Calculated properties

At the SevenNet-0 (machine-learned potential) level, KYS2 (R-3m) shows a volume of the unit cell (hexagonal axes, Z = 3) of 316.4 Å³.